Simulation summary

compound; symmetry; theory; result
BaCaSiS4; P21/m; r2SCAN+rVV10; "Si–S nearest-neighbor distance 2.10 Å; Ca–S nearest-neighbor distance 2.83 Å; Ba–S nearest-neighbor distance 3.09 Å"
ScZnAl; Immm; r2SCAN; "shortest Zn–Zn distance 2.49 Å; Zn–Al nearest-neighbor distance 2.52 Å; Sc–Zn nearest-neighbor distance 2.97 Å"
rutile-type TaO₂; -; r2SCAN; Ta–O nearest-neighbor distance 2.00 Å
C₁₃H₁₄BrNO; P-1; r2SCAN+rVV10; "H–N nearest-neighbor distance 1.02 Å; C–H nearest-neighbor distance 1.08 Å; C–O nearest-neighbor distance 1.26 Å; C–N nearest-neighbor distance 1.33 Å; shortest C–C distance 1.39 Å; C–Br nearest-neighbor distance 1.91 Å"